First-principles data

FeNiP (space group I-4m2, #119)
functional: r2SCAN
unit cell volume (Z = 2): 72.54 Å³